{"compound": "Bi2O(SeO3)(SeO4)", "space_group": "#15", "method": "r²SCAN+rVV10, quasi-harmonic to first order, at constant pressure, with the electrons' part, if any", "r2SCAN isobaric heat capacity at 300 K [J/(mol K)]": 238}